Computed values

Compound; Space group; Method; Unit cell volume [Å³]; Number of atoms in the cell; Volume per atom [Å³]
SrNi2Sn2; I4/mmm; r²SCAN; 215.2; 10; 21.52